Calculated properties

We ran r2SCAN+rVV10 on C12H10AgN3O5 (C2) and found that its ΔE_hull is 408 meV per atom, its cohesive energy E_c is 4.91 eV atom⁻¹ and its volumetric mass density is 2.08 g/cm³. We ran r2SCAN on AgLi3O3 (P42/mnm) and found that its ΔE_hull is 0.0 meV per atom, its cohesive energy E_c is 3.74 eV atom⁻¹ and its volumetric mass density is 4.00 g/cm³. We ran r2SCAN+rVV10 on CdBe4Te5 (I-4m2) and found that its ΔE_hull is 34 meV per atom, its cohesive energy E_c is 3.38 eV atom⁻¹, its volumetric mass density is 5.31 g/cm³ and its SOC-corrected formation energy is -0.428 eV atom⁻¹. We ran r2SCAN+rVV10 on SbSeBr (Pnma) and found that its ΔE_hull is 10 meV per atom, its cohesive energy E_c is 2.81 eV atom⁻¹, its volumetric mass density is 5.30 g/cm³ and its SOC-corrected formation energy is -0.473 eV atom⁻¹. Experiment gives it a density of 5.57 g/cm³ (298 K, X-ray). We ran r2SCAN+rVV10 on MgNaSbSe3 (P21/m) and found that its ΔE_hull is 34 meV per atom, its cohesive energy E_c is 3.27 eV atom⁻¹, its volumetric mass density is 4.76 g/cm³ and its SOC-corrected formation energy is -0.952 eV atom⁻¹. We ran r2SCAN on perovskite ErLaO3 (remark: 4f levels left out) and found that its ΔE_hull is 4 meV per atom and its volumetric mass density is 7.89 g/cm³. We ran r2SCAN on 18H-SiC (P3m1) and found that its ΔE_hull is 0.0 meV per atom, its cohesive energy E_c is 6.44 eV atom⁻¹ and its volumetric mass density is 3.22 g/cm³. In the lab, SiC (6H, P63mc) shows a density of 3.21 g/cm³ (calculated from cell, X-ray). In the lab, SiC (phase not stated) shows a cohesive energy of 1230 kJ/mol (298 K, enthalpy of atomization at 25 C). When (NH4)2Ni(SO4)2·6H2O (P21/c) is calculated with r2SCAN+U+rVV10, the ΔE_hull is 0.0 meV per atom and the volumetric mass density is 2.01 g/cm³. When it is measured, the density is 1.923 g/cm³ (given as specific gravity). We ran r2SCAN+rVV10 on NaAc2USe6 (R3) and found that its ΔE_hull is 111 meV per atom, its cohesive energy E_c is 4.92 eV atom⁻¹, its volumetric mass density is 6.37 g/cm³ and its SOC-corrected formation energy is -1.829 eV atom⁻¹. We ran r2SCAN+U on FeCdLi2F6 (P1) and found that its ΔE_hull is 43 meV per atom and its volumetric mass density is 4.37 g/cm³. We ran r2SCAN+rVV10 on LiHgBr3 (Cmc21) and found that its ΔE_hull is 27 meV per atom, its cohesive energy E_c is 2.35 eV atom⁻¹, its volumetric mass density is 5.45 g/cm³ and its SOC-corrected formation energy is -0.990 eV atom⁻¹. When Pb2GdSbO6 (C2/m) is calculated with r2SCAN, the ΔE_hull is 40 meV per atom, the cohesive energy E_c is 4.94 eV atom⁻¹, the volumetric mass density is 8.95 g/cm³ and the SOC-corrected formation energy is -1.946 eV atom⁻¹. We ran r2SCAN+rVV10 on Na2SrPbBr6 (R3) and found that its ΔE_hull is 36 meV per atom, its cohesive energy E_c is 3.35 eV atom⁻¹, its volumetric mass density is 4.17 g/cm³ and its SOC-corrected formation energy is -1.696 eV atom⁻¹. When HfMnSb2O8 (Cmmm) is calculated with r2SCAN+U, the ΔE_hull is 29 meV per atom, the volumetric mass density is 6.94 g/cm³ and the SOC-corrected formation energy is -2.281 eV atom⁻¹. We ran r2SCAN+rVV10 on K3Ac2NpSe6 (C2/m) and found that its ΔE_hull is 6 meV per atom, its cohesive energy E_c is 4.62 eV atom⁻¹, its volumetric mass density is 5.41 g/cm³ and its SOC-corrected formation energy is -1.959 eV atom⁻¹. When In7Cr9S24 (Cm) is calculated with r2SCAN, the ΔE_hull is 6 meV per atom, the cohesive energy E_c is 3.89 eV atom⁻¹ and the volumetric mass density is 4.09 g/cm³.